Computed values

crystal  symmetry  system  method  remark  result
ordered In0.5Ga0.25Al0.25N  Imm2, #44  -  GLLB-SC  -  directionally averaged hole effective mass (harmonic mean) 0.804 m_e
Cs2KNb2O8Y  P3m1, #156  -  r2SCAN+D3(BJ)  doubtful  directionally averaged hole effective mass (harmonic mean) 3.432 m_e
BiScTe3  R3m, #160  -  rev-vdW-DF2  -  directionally averaged hole effective mass (harmonic mean) 0.904 m_e
MgCd3SeTe3  R3m  -  GAM  -  directionally averaged hole effective mass (harmonic mean) 0.206 m_e; G_Hill 13.39 GPa; VRH Young's modulus 35.11 GPa; elastic modulus C11 52.35 GPa; elastic modulus C12 22.24 GPa
CsKLi2Te2  P4mm  -  TASK  -  directionally averaged hole effective mass (harmonic mean) 0.897 m_e
Br6InMgRb  P312, #149  -  PBEsol+D3(BJ)  doubtful  directionally averaged hole effective mass (harmonic mean) 1.520 m_e
AgO2P  Pm, #6  -  rev-vdW-DF2  -  directionally averaged hole effective mass (harmonic mean) 0.489 m_e
O5TiW  Pmc21, #26  +1.5% [100] uniaxial strain, lateral dimensions fixed  vdW-DF2  doubtful  directionally averaged hole effective mass (harmonic mean) 4.891 m_e